According to r2SCAN+rVV10, Cs2TaCl6 (Fm-3m) has a valence-band effective DOS at 300 K of 7.9e+20 cm^-3.

According to r2SCAN+U, K2NiCl2F2 (#12) has a valence-band effective DOS at 300 K of 2.9e+20 cm^-3, an E(VB) − E(VB−1) in the spin channel of the valence-band maximum of 0.08 eV and a separation of the valence-band edges of the two spin channels of 0.45 eV.

At the r2SCAN level, KRhIO6 (P312) shows a valence-band effective DOS at 300 K of 1.3e+20 cm^-3, an E(VB) − E(VB−1) in the spin channel of the valence-band maximum of 0.31 eV and a separation of the valence-band edges of the two spin channels of 0.22 eV.

At the r2SCAN+U level, CsGaUBr6 (P-31c) shows a valence-band effective DOS at 300 K of 1.5e+20 cm^-3, an E(VB) − E(VB−1) in the spin channel of the valence-band maximum of 0.00 eV and a separation of the valence-band edges of the two spin channels of 0.26 eV.

According to r2SCAN+rVV10, Cs2KAmBr6 (Fm-3m) has a valence-band effective DOS at 300 K of 3.9e+20 cm^-3, an E(VB) − E(VB−1) in the spin channel of the valence-band maximum of 0.00 eV and a separation of the valence-band edges of the two spin channels of 1.11 eV.

At the r2SCAN level, Pu3PN3 (#148) shows a valence-band effective DOS at 300 K of 9.5e+19 cm^-3, an E(VB) − E(VB−1) in the spin channel of the valence-band maximum of 0.09 eV and a separation of the valence-band edges of the two spin channels of 0.71 eV.

According to r2SCAN, TaCoRuSn (#216) has a valence-band effective DOS at 300 K of 2e+20 cm^-3, an E(VB) − E(VB−1) in the spin channel of the valence-band maximum of 0.00 eV and a separation of the valence-band edges of the two spin channels of 0.26 eV.

According to r2SCAN+U, Zn2CrWO6 (#14) has a valence-band effective DOS at 300 K of 1.6e+20 cm^-3, an E(VB) − E(VB−1) in the spin channel of the valence-band maximum of 0.00 eV and a separation of the valence-band edges of the two spin channels of 1.91 eV.

At the r2SCAN+U level, Ce2Br5 (#11) shows a valence-band effective DOS at 300 K of 1.1e+20 cm^-3 and an E(VB) − E(VB−1) in the spin channel of the valence-band maximum of 0.00 eV.

According to r2SCAN+U, CrV3O8 (#8) has a valence-band effective DOS at 300 K of 6.9e+20 cm^-3, an E(VB) − E(VB−1) in the spin channel of the valence-band maximum of 0.71 eV and a separation of the valence-band edges of the two spin channels of 2.40 eV.

At the r2SCAN+U level, SrCoPuO5 (C2/c) shows a valence-band effective DOS at 300 K of 9e+20 cm^-3, an E(VB) − E(VB−1) in the spin channel of the valence-band maximum of 0.00 eV and a separation of the valence-band edges of the two spin channels of 0.23 eV.

At the r2SCAN+U level, Ba3PaV2O9 (#8) shows a valence-band effective DOS at 300 K of 1.6e+20 cm^-3, an E(VB) − E(VB−1) in the spin channel of the valence-band maximum of 0.02 eV and a separation of the valence-band edges of the two spin channels of 1.69 eV.

According to r2SCAN+U+rVV10, GaTiSnCl6 (C2) has a valence-band effective DOS at 300 K of 4.4e+19 cm^-3, an E(VB) − E(VB−1) in the spin channel of the valence-band maximum of 1.00 eV and a separation of the valence-band edges of the two spin channels of 0.62 eV.

According to r2SCAN+rVV10, C30H28Cu2N6O12 (#2) has a valence-band effective DOS at 300 K of 4.7e+20 cm^-3 and an E(VB) − E(VB−1) in the spin channel of the valence-band maximum of 0.16 eV.

According to r2SCAN+rVV10, C16H14FeN6S4 (P-1) has a valence-band effective DOS at 300 K of 4.6e+20 cm^-3, an E(VB) − E(VB−1) in the spin channel of the valence-band maximum of 1.82 eV and a separation of the valence-band edges of the two spin channels of 1.04 eV.

At the r2SCAN level, LaNpO2S (P3m1) shows a valence-band effective DOS at 300 K of 1.2e+21 cm^-3, an E(VB) − E(VB−1) in the spin channel of the valence-band maximum of 0.00 eV and a separation of the valence-band edges of the two spin channels of 2.38 eV.